Calculated properties

Task: estimate the r2SCAN shifted to the HSE06 gap result for ZnWO4 [No. 14].
Answer: theoretical offset of the absorption onset above the band gap 0.80 eV, direct absorption onset at α = 10 μm⁻¹ 3.78 eV, α_dir(589 nm) 0.038 per μm and ideal solar cell efficiency η (thickness L = 0.5 μm, direct absorption) 6.5 %